When TaW2Mo5 [#139] is calculated with r2SCAN+SOC, the unit cell volume (16 atoms) is 255.2 Å³.
When La3AuZn2 [P4/mmm] is calculated with vdW-DF2, the unit cell volume (Z = 1) is 175.9 Å³.
We ran revTPSS on Zr2Ag [#139] and found that its unit cell volume is 124.9 Å³, its number of atoms in the cell is 6 and its volume per atom is 20.81 Å³.
We ran r2SCAN+rVV10 on KYS2 [R-3m] and found that its unit cell volume (hexagonal axes, 12 atoms) is 305.9 Å³.
We ran DFT (r2SCAN) on InAl2As3 [P3m1] and found that its unit cell volume is 147.8 Å³ and its number of atoms in the cell is 6.
We ran SOGGA on Nb11Ru [#71] and found that its unit cell volume is 405.9 Å³ and its number of formula units Z is 2.
We ran DFT (PBEsol) on In5P3As2 [#119] and found that its unit cell volume (20 atoms) is 539.6 Å³.
We ran PBE+D3 on defect chalcopyrite CdGa2S4 and found that its unit cell volume is 317.9 Å³, its number of atoms in the cell is 14 and its volume per atom is 22.71 Å³.
When Cd3Mg2SeTe4 [I-4m2] is calculated with DFT (r2SCAN), the unit cell volume is 660.1 Å³ and the number of formula units Z is 2.
We ran DFT (r2SCAN) on Ba2CoAgN [#123] and found that its unit cell volume (Z = 1) is 118.5 Å³.
When MgC2 [#136] is calculated with hybrid DFT (HSE06), the unit cell volume is 76.32 Å³, the number of formula units Z is 2 and the volume per atom is 12.72 Å³.
We ran DFT-LDA on CoCuP4 [#2] and found that its unit cell volume is 83.60 Å³ and its number of atoms in the cell is 6.